Calculated properties

Compound	Symmetry	Functional	Second-order elastic constant C44 [GPa]	Isotropic Poisson ratio (VRH)	Aggregate compressional wave velocity V_P [km s⁻¹]	v_t (polycrystal) [km s⁻¹]	Debye temperature Θ_D from the average sound velocity [K]
Ru12Al2In	I4/m, tetragonal	PET-OMat-S (machine-learned potential)	97.25	0.334	5.640	2.816	387.4
CaZn2In	P4/mmm, tetragonal	PET-OMAD-S (machine-learned potential)	31.86	0.276	3.699	2.058	248.0
PtAuNi2Si2	P3m1, trigonal	PET-OMat-S (machine-learned potential)	39.81	0.360	4.214	1.970	272.5
FeNi5	P-62m, hexagonal	MACE-MPA-0 (machine-learned potential)	71.43	0.309	6.002	3.152	471.2